Simulation summary

Calculations on SrTiSb2 [R-3m] with PBEsol+DMFT yield an electronic heat capacity coefficient γ of 3.652 mJ/(mol K²). Calculations on AuCo2Sn2 [Pmma] with PBEsol+DMFT yield an electronic heat capacity coefficient γ of 14.840 mJ/(mol K²). Calculations on Zr₂TiGe₂ [#127] with PBEsol+DMFT yield an electronic heat capacity coefficient γ of 14.655 mJ/(mol K²). With PBEsol+DMFT, we obtain for PtPdSn₄ [#123] an electronic heat capacity coefficient γ of 4.986 mJ/(mol K²). Calculations on PtCo₅Al₆ [#65] (under 2 GPa pressure) with PBEsol+DMFT yield an electronic heat capacity coefficient γ of 37.73 mJ/(mol K²). Calculations on the (11-20) surface of Ni3Cu [R-3m] (4.9 Å film) with PBEsol+DMFT yield an electronic heat capacity coefficient γ of 126.76 mJ/(mol K²). Calculations on C11b Cr₂Al (-2% [100] uniaxial strain) with PBEsol+DMFT yield an electronic heat capacity coefficient γ of 9.318 mJ/(mol K²). With PBEsol+DMFT, we obtain for RuNi₃Cu₄ [#35] ([010]–[100] shear strain: +3.38%) an electronic heat capacity coefficient γ of 43.768 mJ/(mol K²).